DFT results

* HfCs2Cl6 (P-3m1, trigonal): r2SCAN+rVV10 magnetic moment 0.00 μB per atom